Computed values

Formula	Theory	Remark	Binding energy per unit area [meV/Å²]	Interface spacing [angstrom]	Potential step due to the interface dipole [eV]
PtSTe/HfS2 bilayer	r2SCAN+rVV10	unreliable, as it has next to no gap	14.66	3.558	-0.209
AlOCl/W0.5Mo0.5S2 bilayer	r2SCAN+rVV10	-	13.4	3.39	-0.0949
PtSe2/PbI2 bilayer	r2SCAN+rVV10	-	10.9	3.61	0.106
WS2/MgPSe3 bilayer	r2SCAN+rVV10	-	14.57	3.587	0.058
PtTeS on PtTeSe	r2SCAN+rVV10	-	15.6	3.20	0.201
MgBr2 on ZrS3	r2SCAN+rVV10	-	12.0	3.51	-0.0342
PtS2 on PtSSe	r2SCAN+rVV10	-	14.9	3.39	0.102
ZrSe2/WTeS bilayer	r2SCAN+rVV10	-	15.64	3.373	0.035
BiTeBr/HgI2 bilayer	r2SCAN+rVV10	-	8.04	3.52	0.0400
ZrNI/HfSeS bilayer	r2SCAN+rVV10	-	14.4	3.56	-0.0751
CdBr2/In2Se3-oct bilayer	r2SCAN+rVV10	-	10.4	3.57	-0.0653
MoSi2N4/GaGeTe bilayer	r2SCAN+rVV10	-	16.6	3.57	-0.121
LaOBr/HfSe2 bilayer	r2SCAN+rVV10	-	11.3	3.48	-0.0770
ZrNI/W0.25Mo0.75S2 bilayer	r2SCAN+rVV10	-	16.6	3.56	-0.110
W0.75Mo0.25S2/WTeSe bilayer	r2SCAN+rVV10	-	17.73	3.477	0.009
W0.25Mo0.75Te2/PtTeS bilayer	r2SCAN+rVV10	unreliable, as it has next to no gap	18.03	3.444	-0.607
CdI2/PtSe2 bilayer	r2SCAN+rVV10	-	11.41	3.659	-0.125
W0.75Mo0.25Te2/PtTeS bilayer	r2SCAN+rVV10	unreliable, as it has next to no gap	18.11	3.453	-0.642
In2Se3-oct/CdPSe3 bilayer	r2SCAN+rVV10	-	12.3	3.53	0.0866
MoTeS/MgPSe3 bilayer	r2SCAN+rVV10	-	15.0	3.48	0.123
WTe2 on WS2	r2SCAN+rVV10	-	17.62	3.666	-0.069
GeSe/GeH bilayer	r2SCAN+rVV10	-	11.51	2.515	0.045
PtSSe/W0.5Mo0.5S2 bilayer	r2SCAN+rVV10	-	16.06	3.442	-0.037
WTeSe/MoSe2 bilayer	r2SCAN+rVV10	-	17.4	3.53	-0.0196
MoTe2/PtSSe bilayer	r2SCAN+rVV10	-	15.8	3.69	-0.0973
MoSi2N4/PtTe2 bilayer	r2SCAN+rVV10	-	16.63	3.535	-0.197
BiBrTe on CdPSe3	r2SCAN+rVV10	-	12.0	3.64	0.0190
BiTeI/W0.5Mo0.5Te2 bilayer	r2SCAN+rVV10	unreliable, as it has next to no gap	13.4	3.79	0.0220
WTeS/MoTeS bilayer	r2SCAN+rVV10	-	17.8	3.31	-0.0629
In2Se3-oct/Cu2WS4 bilayer	r2SCAN+rVV10	-	11.97	3.277	0.056